Computed values

[RPBE] AuCu3-type UAl₃: formation energy = -0.18 eV/atom; vs expt.: formation enthalpy = -25.2 kcal/mol
[r2SCAN] K₂Na₃P₃O₁₀ (space group C2/c): formation energy = -2.45 eV/atom
[AM05] Sc₃Ir₂Sn₃ (space group P-62m): formation energy = -0.77 eV/atom
[r2SCAN+rVV10] C13H11CdNO7 (space group P-1): formation energy = -0.50 eV/atom
[r2SCAN] Fe₂IrGe (space group F-43m): formation energy = -0.14 eV/atom
[r2SCAN+rVV10] Ba3Si6O12N2 (space group P-3): formation energy = -2.98 eV/atom
[HSE06+D3] As₂S₃ (space group P2₁/c): formation energy = -0.15 eV/atom; vs expt.: formation enthalpy = -91.6 kJ/mol (orpiment, 298.15 K)
[r2SCAN] KCa₆O₆(O₂) (space group P2₁/c): formation energy = -2.71 eV/atom
[SCAN] AgNaIn2Te4 (space group I-42m) (remark: doubtful: it includes the strain energy of another functional's geometry): formation energy = -0.46 eV/atom
[RPA@r2SCAN] Hf₃CoNi₂Si₃ (space group P3m1): formation energy = -0.20 eV/atom
[r2SCAN+SOC] BiGa₂Al₃As₆ (space group P3m1): formation energy = -0.37 eV/atom
[PET-OMat-S (machine-learned potential)] TiNb₂Ge₂ (space group P4/mbm): formation energy = -0.54 eV/atom
[r2SCAN] BaZnSbTe₄ (space group C2/m): formation energy = -0.77 eV/atom
[r2SCAN] NiPd₂Cu₂ (space group C2/m): formation energy = -0.03 eV/atom
[r2SCAN] anhydrous copper nitroprusside (CuFe(NO)(CN)₅): formation energy = 0.34 eV/atom
[r2SCAN] Ca₃Cu₄ (space group Cmcm): formation energy = -0.10 eV/atom